DFT results

Formula, Space group, Case, Functional, Remark, Result, expt.
K3LuBi2O8, #164, -, HSE06+BSE, doubtful, lowest direct exciton binding energy 1.194 eV; E_opt (first bright exciton) 1.843 eV, -
strontium molybdate, #63, -, HSE06+BSE, -, lowest direct exciton binding energy 2.101 eV; E_opt (first bright exciton) 3.734 eV; n at 589 nm including e–h interaction 1.891, SrMoO4 (I41/a): refractive index = 1.91 (at 589 nm)
lithium hexafluorohafnate, #162, P = 6 GPa, G0W0+BSE, -, lowest direct exciton binding energy 3.100 eV; E_opt (first bright exciton) 10.00 eV; n at 589 nm including e–h interaction 1.500, -
phosphorus trifluoride, #40, P = 4 GPa, G0W0+BSE, -, lowest direct exciton binding energy 2.214 eV; E_opt (first bright exciton) 7.740 eV; n at 589 nm including e–h interaction 1.507, -